Formula	Space group	Case	experiment	Theory	Result
α-PbO2-type tin dioxide	Pbcn	-	SnO2 (P42/mnm): thermal conductivity = 30.4 W/(m K) (328 K)	PET-OMAD-S (machine-learned potential)	lattice thermal conductivity at room temperature, averaged over x, y and z 22.17 W/(m K); isotropic average of the lattice thermal conductivity tensor at room temperature in the absence of isotopic disorder 22.91 W/(m K)
MgS	F-43m	-	-	PET-OMat-S+D3(BJ) (machine-learned potential)	lattice thermal conductivity at room temperature, averaged over x, y and z 32.98 W/(m K); isotropic average of the lattice thermal conductivity tensor at room temperature in the absence of isotopic disorder 34.39 W/(m K)
AlAsS4	I-4	-	-	PET-MAD-S 1.6+D3(BJ) (machine-learned potential)	lattice thermal conductivity at room temperature, averaged over x, y and z 6.708 W/(m K); in-plane (⊥ c) lattice thermal conductivity at room temperature 5.775 W/(m K); c-axis κ_lat at room temperature 8.575 W/(m K); isotropic average of the lattice thermal conductivity tensor at room temperature in the absence of isotopic disorder 6.753 W/(m K)
cubic Mg3HgS4	P-43m	P = 2 GPa	-	PET-MAD-S 1.6 (machine-learned potential)	lattice thermal conductivity at room temperature, averaged over x, y and z 5.303 W/(m K); isotropic average of the lattice thermal conductivity tensor at room temperature in the absence of isotopic disorder 5.417 W/(m K)